Computed values

Compound  Symmetry  Functional  Magnetic moment per formula unit [μB]
BaMgPt  P4/nmm  GGA-PBE  0.00
Co3FeScB4  Pmn21, no. 31  GGA-PBE  0.00